According to r2SCAN+rVV10, sulphur monoxide in I4, #79 has a cell volume V (Z = 32) of 1263 Å³.